Q: What does r2SCAN+rVV10 give for Ba₂InZrS₅ (Cmc2₁, #36)?
A: The bulk modulus is 47 GPa.

Task: estimate the r2SCAN+rVV10 result for LaAuTe₂ (Pbcm, #57).
Answer: bulk modulus 49 GPa

Q: What does r2SCAN+rVV10 give for CaBi(PO₄)Cl₂ (P1̄, #2)?
A: The bulk modulus is 37 GPa.

Task: estimate the r²SCAN result for ScInF₆ (R3̄, #148).
Answer: bulk modulus 13 GPa